Computed values

formula	symmetry	functional	result
chromium oxyhydroxide	R-3m, No. 166	r2SCAN meta-GGA	unit cell volume (hexagonal axes, Z = 3) 101.4 Å³
SiSeS	I212121, No. 24	WC	unit cell volume (Z = 4) 281.8 Å³
BaCaPI	R3m	PET-OMat-S+D3(BJ) (machine-learned potential)	unit cell volume (hexagonal axes) 404.0 Å³; number of atoms in the cell 12
TiNi4Rh	F-43m, No. 216	r2SCAN meta-GGA	unit cell volume (Z = 4) 284.4 Å³; volume per atom 11.85 Å³
Pb5SnS3Te3	P3m1, No. 156	PET-OMAD-S (machine-learned potential)	unit cell volume 347.9 Å³; number of atoms in the cell 12; volume per atom 28.99 Å³
roquesite (copper indium sulfide)	-	AM05	unit cell volume (16 atoms) 340.0 Å³; volume per atom 21.25 Å³
Ta2NbN3	Ima2, No. 46	MACE-MPA-0 (machine-learned potential)	unit cell volume 272.7 Å³; number of formula units Z 4
Ti2Si2AsSe	P4mm	r2SCAN meta-GGA	unit cell volume 95.52 Å³; number of atoms in the cell 6
In6N2P2SbAs	P1, No. 1	HSE06 hybrid DFT	unit cell volume 280.3 Å³; number of formula units Z 1; volume per atom 23.36 Å³
BiIrS	P213	r2SCAN meta-GGA	unit cell volume 236.8 Å³; number of atoms in the cell 12
Cs3KAg2Sb2	Pm	DFT (PBEsol)	unit cell volume (8 atoms) 308.2 Å³
ZnTiO3	Cmc21	MACE-MPA-0 (machine-learned potential)	unit cell volume (20 atoms) 219.5 Å³; volume per atom 10.97 Å³
CoVO3	Pnma	r2SCAN+U	unit cell volume (20 atoms) 206.6 Å³
LaZrSi3	P63/mmc, No. 194	PET-OMAD-S (machine-learned potential)	unit cell volume 203.2 Å³; number of atoms in the cell 10
HfTi2Pt4Sb4	Aem2	r2SCAN meta-GGA	unit cell volume (Z = 4) 961.0 Å³
Zn5S2SeTe2	R3m	DFT (PBEsol)	unit cell volume (hexagonal axes, 30 atoms) 696.0 Å³